Zn$_{3}$STe$_{2}$ in C222, C222 atomic arrangement by Stillinger-Weber (force field) (remark: doubtful: it relaxed to a cell whose proportions differ from the given one's by over 8%) → volume 23.9 Å3/atom
ordered Mg$_{0.5}$Cd$_{0.25}$Zn$_{0.25}$Se in I$\bar{4}$2m, Cd vacancy (V$_{Cd}$) by r2SCAN+rVV10 with HSE06 band edges → (-/2-) level relative to the valence band maximum 1.63 eV, (-/2-) level's depth below the conduction band minimum 1.09 eV
ordered Ta$_{0.5}$Nb$_{0.5}$Se$_{2}$ in P$\bar{6}$m2 by r2SCAN+rVV10 → single-crystal elastic constant C11 163 GPa, single-crystal elastic constant C12 51.6 GPa, single-crystal elastic constant C13 9.6 GPa, single-crystal elastic constant C33 41.9 GPa, single-crystal elastic constant C44 12.5 GPa
NiRh2Pd2 in P-3m1 by HSE06 → theoretical band gap 0.00 eV
Rb2Tl2PtO6 in C2/m by HSE06 → theoretical direct band gap 2.61 eV, theoretical E$_{g}$ (with SOC) 2.29 eV, theoretical direct band gap with SOC 2.56 eV
VCo$_{3}$Zn$_{2}$ in Cmmm by r²SCAN (remark: metallic, and in good metals electrons carry most of the heat) → bulk-to-shear modulus ratio 1.77, longitudinal elastic wave velocity (v$_{l}$) 5.83 km/s, transverse sound velocity 3.31 km/s, v$_{m}$ 3.68 km/s, θ$_{Debye}$ 483 K, minimum lattice contribution to the thermal conductivity 1.3 W m⁻¹ K⁻¹
AlTaS$_{4}$ in P2/m by r2SCAN+rVV10 → energy above hull (E$_{hull}$) 47 meV atom⁻¹, crystal binding energy relative to isolated atoms 5.17 eV per atom, density 4.56 g/cm³, formation energy E$_{f}$ calculated with spin–orbit coupling (SOC) -1.100 eV per atom
amorphous In73Si27 oxide by r2SCAN+rVV10 (remark: a learned potential made the glass; this method failed its lab check; its conductivities tend to be low) → Allen-Feldman thermal conductivity at 100 K 0.394 W m⁻¹ K⁻¹, Allen-Feldman thermal conductivity at 150 K 0.507 W m⁻¹ K⁻¹, Allen-Feldman thermal conductivity at 200 K 0.582 W m⁻¹ K⁻¹, Allen-Feldman thermal conductivity at 250 K 0.633 W m⁻¹ K⁻¹, Allen-Feldman thermal conductivity at 400 K 0.715 W m⁻¹ K⁻¹, Allen-Feldman thermal conductivity at 500 K 0.741 W m⁻¹ K⁻¹